Computed values

compound  symmetry  functional  remark  total magnetic moment per formula unit [μB]
Bi₂P₄O₁₃  C2/c, monoclinic  r2SCAN meta-GGA  -  0.00
Cr₂Co₃  I4/mmm, tetragonal  r2SCAN meta-GGA  doubtful; another spin order may be lower  2.76